BeAl4 [I4/m]
functional: a learned potential
energy cost of the most favorable two-atom site exchange from a machine learning interatomic potential, in cells relaxed by that potential and not by DFT: -0.02 eV
E(lowest other ordering) − E(crystal) from an ML potential (ML-relaxed cells without DFT relaxation, smallest cells only unless clearly negative in another): -42 meV per atom